monoclinic ordered Fe<sub>2</sub>Co<sub>3</sub>Al<sub>0.5</sub>Ga<sub>0.5</sub> [#12] was studied in DFT (r2SCAN), where its unit-cell volume equals 274.3 Å³ and its number of atoms in the cell equals 24.
Within HSE03+SOC, SrCaHf2O6 [Imm2] is found to have a unit-cell volume of 265.7 Å³ and a number of formula units Z of 2.
Within MACE-MPA-0 (machine-learned potential), cubic Cu<sub>2</sub>Na [#227] is found to have a unit-cell volume (24 atoms) of 386.5 Å³.
Within B3LYP, hexagonal Sc<sub>5</sub>Ge<sub>3</sub> [#193] is found to have a unit-cell volume of 328.3 Å³ and a number of formula units Z of 2.
Within rigid-ion Morse (force field), monoclinic TiSiO<sub>4</sub> (titanium orthosilicate) [#5] is found to have a unit-cell volume (24 atoms) of 480.2 Å³ and a volume per atom of 20.01 Å³.
SrY4Se5 [R-3m] was studied in PET-OMAD-S (machine-learned potential), where its unit-cell volume (hexagonal axes, Z = 3) equals 721.9 Å³ and its volume per atom equals 24.06 Å³.
trigonal Zn<sub>2</sub>MgO<sub>3</sub> [#164] was studied in hybrid DFT (HSE06), where its unit-cell volume equals 57.60 Å³ and its number of formula units Z equals 1.
Within PET-OMat-S (machine-learned potential), orthorhombic Co<sub>2</sub>VTa<sub>3</sub> [#42] is found to have a unit-cell volume (Z = 4) of 357.7 Å³.
MnPtCu2 [P4/mmm] was studied in DFT (PBEsol), where its unit-cell volume equals 51.68 Å³ and its number of atoms in the cell equals 4.
Within Stillinger-Weber (force field), monoclinic ZnHgS<sub>2</sub> [#8] is found to have a unit-cell volume of 536.1 Å³ and a number of formula units Z of 6.
Ag3TaS4 [P-43n] was studied in DFT (r2SCAN), where its unit-cell volume (Z = 2) equals 357.3 Å³ and its volume per atom equals 22.33 Å³.
Within r2SCAN+rVV10, rhombohedral LaCsTe<sub>2</sub> [#166] is found to have a unit-cell volume (hexagonal axes, 12 atoms) of 514.3 Å³ and a volume per atom of 42.86 Å³.